First-principles data

Task: estimate the DFT-HSE06 result for Pt on La's site in hexagonal La2O3 (P-3m1).
Answer: (2+/+) level relative to the valence band maximum 0.78 eV, (2+/+) level's depth below the conduction band minimum 4.50 eV, (+/−) level relative to the valence band maximum 1.72 eV and (+/−) level's depth below the conduction band minimum 3.56 eV

Q: What does DFT-HSE06 give for silicon replacing arsenic in BaZn2As2O8 (P21/c) (4e Wyckoff site, (x, y, z) = (0.06, 0.09, 0.74)) (remark: further charges may be stable)?
A: The (+/0) level relative to the valence band maximum is 0.58 eV, the (+/0) level's depth below the conduction band minimum is 4.61 eV, the (0/−) level relative to the valence band maximum is 1.38 eV and the (0/−) level's depth below the conduction band minimum is 3.82 eV.